Within r2SCAN meta-GGA, BaPd3Sb2 (space group C2/m) is found to have an average Bader volume per Ba atom of 28.0 Å^3, an average Bader volume per Pd atom of 20.1 Å^3 and an average Bader volume per Sb atom of 26.6 Å^3.
orthorhombic Ba3Au2Zn2 (space group Immm) was studied in r2SCAN meta-GGA, where its average Bader volume per Ba atom equals 31.3 Å^3, its average Bader volume per Au atom equals 39.2 Å^3 and its average Bader volume per Zn atom equals 24.3 Å^3.
Within r2SCAN meta-GGA, tetragonal V2MnFeIr2Al2 (space group P-4m2) is found to have an average Bader volume per V atom of 9.1 Å^3, an average Bader volume per Mn atom of 13.1 Å^3, an average Bader volume per Fe atom of 13.2 Å^3, an average Bader volume per Ir atom of 24.2 Å^3 and an average Bader volume per Al atom of 4.9 Å^3.
Within r2SCAN meta-GGA, NaCaBiF6 (space group P3) is found to have an average Bader volume per Na atom of 8.5 Å^3, an average Bader volume per Ca atom of 11.2 Å^3, an average Bader volume per Bi atom of 15.1 Å^3 and an average Bader volume per F atom of 13.4 Å^3.
monoclinic C22H18O8Zn (space group C2) was studied in r2SCAN+rVV10, where its average Bader volume per Zn atom equals 10.2 Å^3, its average Bader volume per H atom equals 5.0 Å^3, its average Bader volume per C atom equals 10.1 Å^3 and its average Bader volume per O atom equals 16.2 Å^3.
Within r2SCAN meta-GGA, Mn2Pt6B (space group Fm-3m) is found to have an average Bader volume per Mn atom of 10.5 Å^3, an average Bader volume per Pt atom of 17.6 Å^3 and an average Bader volume per B atom of 4.7 Å^3.
rhombohedral Mg3Rh4Sn (space group R-3m) was studied in r2SCAN meta-GGA, where its average Bader volume per Mg atom equals 5.2 Å^3, its average Bader volume per Rh atom equals 22.4 Å^3 and its average Bader volume per Sn atom equals 15.9 Å^3.
Within r2SCAN meta-GGA, orthorhombic NiAu5 (space group Cmmm) is found to have an average Bader volume per Ni atom of 11.4 Å^3 and an average Bader volume per Au atom of 17.4 Å^3.